Calculated properties

tetragonal AuBS2 [I-42d] by r²SCAN -> volume per atom 16 A^3/atom
monoclinic Al2CuS3Br [Cm] by PBEsol+U -> volume per atom 21 A^3/atom
FeAgAl2 [P4/nmm] by r²SCAN -> volume per atom 14 A^3/atom
rhombohedral AlHf2C [R3m] by PET-OMAD-S (machine-learned potential) -> volume per atom 16 A^3/atom